DFT results

When Y2Pt5Ga (space group I4mm) is calculated with r2SCAN, the V_zz at the Y nucleus is 5.37 ×10²¹ V/m², the electric field gradient asymmetry η at the yttrium nucleus is 0.12, the V_zz at the Ga nucleus is 4.12 ×10²¹ V/m², the electric field gradient asymmetry η at the gallium nucleus is 0.00, the Ga quadrupolar coupling magnitude is 17.0 MHz and the position of the highest-frequency peak in the gallium NQR spectrum is 8.52 MHz.
When InVBr2F (space group P4/mmm) is calculated with r2SCAN+U, the V_zz at the In nucleus is -0.43 ×10²¹ V/m², the electric field gradient asymmetry η at the indium nucleus is 0.00, the In quadrupolar coupling magnitude is 7.97 MHz, the position of the highest-frequency peak in the indium NQR spectrum is 1.33 MHz, the V_zz at the V nucleus is -7.66 ×10²¹ V/m² and the electric field gradient asymmetry η at the vanadium nucleus is 0.00.
We ran r2SCAN on CoBiAs (space group P21/c) and found that its V_zz at the Co nucleus is -2.71 ×10²¹ V/m², its electric field gradient asymmetry η at the cobalt nucleus is 0.50, its Co quadrupolar coupling magnitude is 27.5 MHz, its position of the highest-frequency peak in the cobalt NQR spectrum is 5.74 MHz, its V_zz at the Bi nucleus is -26.6 ×10²¹ V/m² and its electric field gradient asymmetry η at the bismuth nucleus is 0.63.
We ran r2SCAN on RhTi6N4 (space group Cmcm) and found that its V_zz at the Rh nucleus is -9.15 ×10²¹ V/m² and its electric field gradient asymmetry η at the rhodium nucleus is 0.86.
We ran r2SCAN on BaCaCu2As2 (space group P-3m1) and found that its V_zz at the Ba nucleus is -8.13 ×10²¹ V/m², its electric field gradient asymmetry η at the barium nucleus is 0.00, its Ba quadrupolar coupling magnitude is 46.4 MHz, its position of the highest-frequency peak in the barium NQR spectrum is 23.2 MHz, its V_zz at the Ca nucleus is -0.20 ×10²¹ V/m² and its electric field gradient asymmetry η at the calcium nucleus is 0.00.
We ran r2SCAN on Sc2InAl (space group Pmmm) and found that its V_zz at the Sc nucleus is 0.69 ×10²¹ V/m², its electric field gradient asymmetry η at the scandium nucleus is 0.00, its Sc quadrupolar coupling magnitude is 3.67 MHz, its position of the highest-frequency peak in the scandium NQR spectrum is 0.786 MHz, its V_zz at the In nucleus is -12.5 ×10²¹ V/m² and its electric field gradient asymmetry η at the indium nucleus is 0.35.
When NbMn2Pd9 (space group P4/mmm) is calculated with r2SCAN, the V_zz at the Nb nucleus is -0.55 ×10²¹ V/m², the electric field gradient asymmetry η at the niobium nucleus is 0.00, the Nb quadrupolar coupling magnitude is 4.24 MHz, the position of the highest-frequency peak in the niobium NQR spectrum is 0.707 MHz, the V_zz at the Mn nucleus is 0.51 ×10²¹ V/m² and the electric field gradient asymmetry η at the manganese nucleus is 0.00.
We ran r2SCAN on Sc6NbTe2 (space group P-62m) and found that its V_zz at the Nb nucleus is 8.41 ×10²¹ V/m², its electric field gradient asymmetry η at the niobium nucleus is 0.00, its Nb quadrupolar coupling magnitude is 65.0 MHz, its position of the highest-frequency peak in the niobium NQR spectrum is 10.8 MHz, its V_zz at the Te nucleus is -1.72 ×10²¹ V/m² and its electric field gradient asymmetry η at the tellurium nucleus is 0.00.
When Ta2NiSe4S2 (space group C2/m) is calculated with r2SCAN+rVV10, the V_zz at the Ni nucleus is -8.80 ×10²¹ V/m², the electric field gradient asymmetry η at the nickel nucleus is 0.25, the Ni quadrupolar coupling magnitude is 34.5 MHz, the position of the highest-frequency peak in the nickel NQR spectrum is 17.4 MHz, the V_zz at the Ta nucleus is -10.3 ×10²¹ V/m² and the electric field gradient asymmetry η at the tantalum nucleus is 0.99.
When SrPdCu4 (space group F-43m) is calculated with r2SCAN, the V_zz at the Sr nucleus is 0.00 ×10²¹ V/m², the V_zz at the Pd nucleus is 0.00 ×10²¹ V/m², the V_zz at the Cu nucleus is -4.03 ×10²¹ V/m², the electric field gradient asymmetry η at the copper nucleus is 0.00, the Cu quadrupolar coupling magnitude is 21.4 MHz and the position of the highest-frequency peak in the copper NQR spectrum is 10.7 MHz.
We ran r2SCAN+U on AgCu3F7 (space group C2/m) and found that its V_zz at the Ag nucleus is 8.88 ×10²¹ V/m² and its electric field gradient asymmetry η at the silver nucleus is 0.48.
When MgRh4Sn6 (space group I-42m) is calculated with r2SCAN, the V_zz at the Mg nucleus is 1.38 ×10²¹ V/m², the electric field gradient asymmetry η at the magnesium nucleus is 0.00, the Mg quadrupolar coupling magnitude is 6.64 MHz, the position of the highest-frequency peak in the magnesium NQR spectrum is 1.99 MHz, the V_zz at the Rh nucleus is -3.68 ×10²¹ V/m² and the electric field gradient asymmetry η at the rhodium nucleus is 0.56.
When Pd9AuAl2 (space group P4/mmm) is calculated with r2SCAN, the V_zz at the Al nucleus is -0.23 ×10²¹ V/m², the electric field gradient asymmetry η at the aluminum nucleus is 0.00, the Al quadrupolar coupling magnitude is 0.813 MHz and the position of the highest-frequency peak in the aluminum NQR spectrum is 0.244 MHz.
We ran r2SCAN+rVV10 on K2CeI4Cl2 (space group C2/m) and found that its V_zz at the I nucleus is 8.18 ×10²¹ V/m², its electric field gradient asymmetry η at the iodine nucleus is 0.97, its I quadrupolar coupling magnitude is 136 MHz, its position of the highest-frequency peak in the iodine NQR spectrum is 36.2 MHz, its V_zz at the Cl nucleus is 1.83 ×10²¹ V/m² and its electric field gradient asymmetry η at the chlorine nucleus is 0.15.
When Tl2SrCrCl6 (space group P-1) is calculated with r2SCAN+U+rVV10, the V_zz at the Cr nucleus is -6.94 ×10²¹ V/m², the electric field gradient asymmetry η at the chromium nucleus is 0.03, the Cr quadrupolar coupling magnitude is 25.2 MHz and the position of the highest-frequency peak in the chromium NQR spectrum is 12.6 MHz.
When CuAu2F8 (space group P21/c) is calculated with r2SCAN+U, the V_zz at the Cu nucleus is -26.1 ×10²¹ V/m², the electric field gradient asymmetry η at the copper nucleus is 0.21, the Cu quadrupolar coupling magnitude is 139 MHz and the position of the highest-frequency peak in the copper NQR spectrum is 69.9 MHz.
We ran r2SCAN on Ba2Au4Sn3Ge (space group P-4m2) and found that its V_zz at the Ba nucleus is 2.06 ×10²¹ V/m², its electric field gradient asymmetry η at the barium nucleus is 0.32, its Ba quadrupolar coupling magnitude is 11.7 MHz, its position of the highest-frequency peak in the barium NQR spectrum is 5.97 MHz, its V_zz at the Ge nucleus is -8.20 ×10²¹ V/m² and its electric field gradient asymmetry η at the germanium nucleus is 0.00.
We ran r2SCAN on Li6TeO6 (space group R-3) and found that its V_zz at the O nucleus is 10.6 ×10²¹ V/m², its electric field gradient asymmetry η at the oxygen nucleus is 0.10, its O quadrupolar coupling magnitude is 6.53 MHz and its position of the highest-frequency peak in the oxygen NQR spectrum is 1.96 MHz.
We ran r2SCAN on Ti4Bi2P (space group I4/mcm) and found that its V_zz at the Ti nucleus is -1.69 ×10²¹ V/m², its electric field gradient asymmetry η at the titanium nucleus is 0.84, its Ti quadrupolar coupling magnitude is 10.1 MHz, its position of the highest-frequency peak in the titanium NQR spectrum is 2.00 MHz, its V_zz at the Bi nucleus is -18.3 ×10²¹ V/m² and its electric field gradient asymmetry η at the bismuth nucleus is 0.17.
We ran r2SCAN+U on WP2O7 (space group P21) and found that its V_zz at the W nucleus is -22.9 ×10²¹ V/m² and its electric field gradient asymmetry η at the tungsten nucleus is 0.14.
We ran r2SCAN on La3ScAl8 (space group P3m1) and found that its V_zz at the Sc nucleus is -0.29 ×10²¹ V/m², its electric field gradient asymmetry η at the scandium nucleus is 0.00, its Sc quadrupolar coupling magnitude is 1.53 MHz and its position of the highest-frequency peak in the scandium NQR spectrum is 0.329 MHz.
We ran r2SCAN on Pd2AgAu (space group I4/mmm) and found that its V_zz at the Pd nucleus is -2.41 ×10²¹ V/m², its electric field gradient asymmetry η at the palladium nucleus is 0.00, its Pd quadrupolar coupling magnitude is 38.4 MHz, its position of the highest-frequency peak in the palladium NQR spectrum is 11.5 MHz and its electric field gradient asymmetry η at the silver nucleus is 0.00.
We ran r2SCAN+rVV10 on Bi2CuSnSe5 (space group Cmc21) and found that its V_zz at the Cu nucleus is 1.87 ×10²¹ V/m², its electric field gradient asymmetry η at the copper nucleus is 0.37, its Cu quadrupolar coupling magnitude is 9.96 MHz, its position of the highest-frequency peak in the copper NQR spectrum is 5.09 MHz, its V_zz at the Sn nucleus is 3.65 ×10²¹ V/m² and its electric field gradient asymmetry η at the tin nucleus is 0.23.
We ran r2SCAN on Ba2MgIn2 (space group C2/m) and found that its V_zz at the Mg nucleus is 0.52 ×10²¹ V/m², its electric field gradient asymmetry η at the magnesium nucleus is 0.53, its Mg quadrupolar coupling magnitude is 2.49 MHz and its position of the highest-frequency peak in the magnesium NQR spectrum is 0.711 MHz.
We ran r2SCAN on Ti3Mo2Pd (space group P4/mmm) and found that its V_zz at the Mo nucleus is 4.83 ×10²¹ V/m², its electric field gradient asymmetry η at the molybdenum nucleus is 0.00, its Mo quadrupolar coupling magnitude is 2.57 MHz, its position of the highest-frequency peak in the molybdenum NQR spectrum is 0.771 MHz, its V_zz at the Pd nucleus is -8.60 ×10²¹ V/m² and its electric field gradient asymmetry η at the palladium nucleus is 0.00.
When Sr2MgAu4Ge3 (space group P-4m2) is calculated with r2SCAN, the V_zz at the Sr nucleus is 1.96 ×10²¹ V/m², the electric field gradient asymmetry η at the strontium nucleus is 0.41, the Sr quadrupolar coupling magnitude is 14.4 MHz, the position of the highest-frequency peak in the strontium NQR spectrum is 2.38 MHz, the V_zz at the Mg nucleus is 0.20 ×10²¹ V/m² and the electric field gradient asymmetry η at the magnesium nucleus is 0.00.
We ran r2SCAN on TaMoN (space group P4/nmm) and found that its V_zz at the Ta nucleus is 4.03 ×10²¹ V/m², its electric field gradient asymmetry η at the tantalum nucleus is 0.00, its Ta quadrupolar coupling magnitude is 309 MHz, its position of the highest-frequency peak in the tantalum NQR spectrum is 66.2 MHz, its V_zz at the Mo nucleus is 5.26 ×10²¹ V/m² and its electric field gradient asymmetry η at the molybdenum nucleus is 0.00.
We ran r2SCAN on Ni4Al3Si (space group P4/mmm) and found that its V_zz at the Si nucleus is -0.82 ×10²¹ V/m² and its electric field gradient asymmetry η at the silicon nucleus is 0.00.
When NiSc6S4 (space group Cmcm) is calculated with r2SCAN, the V_zz at the Ni nucleus is -4.78 ×10²¹ V/m², the electric field gradient asymmetry η at the nickel nucleus is 0.88, the Ni quadrupolar coupling magnitude is 18.7 MHz and the position of the highest-frequency peak in the nickel NQR spectrum is 10.5 MHz.
We ran r2SCAN on AuSn (space group Fddd) and found that its V_zz at the Sn nucleus is 5.40 ×10²¹ V/m² and its electric field gradient asymmetry η at the tin nucleus is 0.52.
We ran r2SCAN+rVV10 on Ba3PtAs (space group P21/c) and found that its V_zz at the As nucleus is 2.25 ×10²¹ V/m², its electric field gradient asymmetry η at the arsenic nucleus is 0.45, its As quadrupolar coupling magnitude is 16.9 MHz and its position of the highest-frequency peak in the arsenic NQR spectrum is 8.74 MHz.
We ran r2SCAN on ScMg5Pd6 (space group P2/m) and found that its V_zz at the Sc nucleus is 0.47 ×10²¹ V/m², its electric field gradient asymmetry η at the scandium nucleus is 0.79, its Sc quadrupolar coupling magnitude is 2.49 MHz and its position of the highest-frequency peak in the scandium NQR spectrum is 0.497 MHz.